Computed values

Task: estimate the HSE06 hybrid DFT result for cubic Cu3PSe4 [P-43m, cubic] (remark: without LO-TO splitting).
Answer: maximum zone-center phonon frequency (no LO-TO splitting) 379 cm-1

Task: estimate the r2SCAN meta-GGA result for the (311) surface of NiGe2 [Fm-3m] (8.5 Å film).
Answer: mean nearest-neighbor separation 2.394 Å, geometric slab thickness excluding atomic radii 7.498 Å and shortest interatomic distance d_min 2.319 Å

Q: What does r²SCAN+rVV10 give for monoclinic ordered NaIn0.4Ga0.6O2 [C2/m, monoclinic]?
A: The volumetric mass density is 5.40 g/cm³, the E_compound − E_competing phases is 26 meV atom⁻¹ and the E_coh is 4.43 eV atom⁻¹.

Q: What does r2SCAN meta-GGA give for rhombohedral K2ZrNb6Cl18 [R-3, rhombohedral]?
A: The niobium electric field gradient (V_zz) is -6.52 ×10²¹ V/m², the electric field gradient asymmetry η at the niobium nucleus is 0.40, the magnitude of C_Q(Nb) is 50.5 MHz and the position of the highest-frequency peak in the niobium NQR spectrum is 8.30 MHz.

Task: estimate the r2SCAN meta-GGA result for tetragonal VMo2Cr [P4/mmm, tetragonal].
Answer: real part of the dielectric constant at a wavelength of 633 nm 0.29 and Im(ε) at 633 nm 36

Q: What does DFT (PBEsol) give for a neutral Se vacancy defect (site 2 of 8) in monoclinic ordered Cd0.875Zn0.125Se [Cm, monoclinic] (relative to the pure elements, supercell of 32 atoms)?
A: The formation energy E_f is 2.65 eV.

Q: What does Boltzmann equation in PET-MAD, on a structure that the potential relaxed and DFT didn't give for monoclinic ordered Ge0.5Si2.5As2 [C2/m, monoclinic] (temperature: 300)?
A: The off-diagonal fraction κ_OD/κ_L at 300 K (phonon Boltzmann transport, MLFF) is 0.40 %, the 4ph share of the total scattering rate of heat-carrying phonons at 300 K (phonon BTE with an ML potential) is 7.3 %, the phonon mean free path at 50% cumulative lattice thermal conductivity at 300 K (BTE, machine-learning potential) is 163.2 nm, the MLIP lattice thermal conductivity in the a direction at 300 K from the phonon BTE is 10.12 W/m·K, the b-axis lattice thermal conductivity at 300 K (machine-learned interatomic potential, phonon BTE) is 36.48 W/m·K and the κ_L along c at 300 K (MLIP-BTE) is 14.48 W/m·K.

Task: estimate the r2SCAN meta-GGA result for rhombohedral BiMgF6 [R-3, rhombohedral].
Answer: magnitude of C_Q(Mg) 0.935 MHz, position of the highest-frequency peak in the magnesium NQR spectrum 0.281 MHz, fluorine electric field gradient (V_zz) 12.6 ×10²¹ V/m² and electric field gradient asymmetry η at the fluorine nucleus 0.18

Q: What does r2SCAN meta-GGA give for a monoclinic LaYS3(001) slab [P21/m, monoclinic] (terminated by La over S and, on the other side, terminated by S over Y)?
A: The surface energy γ̄ (mean of top and bottom surfaces) is 0.65 J m⁻² and the average of the principal surface stresses (mean of both faces, tension positive) is 0.7 N/m.

Task: estimate the r2SCAN meta-GGA result for monoclinic Ba3Al2Sn4 [C2/m, monoclinic].
Answer: Ba 5p PDOS per atom integrated over occupied states 6.0, centroid of the occupied Ba 5p PDOS (E_F = 0) -14.18 eV, Al 3p PDOS per atom integrated over occupied states 2.2, centroid of the occupied Al 3p PDOS (E_F = 0) -3.51 eV, Sn 5s PDOS per atom integrated over occupied states 1.5 and centroid of the occupied Sn 5s PDOS (E_F = 0) -7.35 eV

Q: What does r2SCAN meta-GGA give for monoclinic CmTa2O7 [C2/m, monoclinic]?
A: The abs(m_s) on Cm (SOC) is 5.80 Bohr magnetons and the total spin moment M_spin with spin–orbit coupling (SOC) is 5.83 μB per formula unit.

Q: What does r²SCAN+rVV10 give for monoclinic MnTaS4 [P2/m, monoclinic]?
A: The volume scaling exponent of the magnetic moment is 0.44 and the bulk modulus (K) is 30.2 GPa.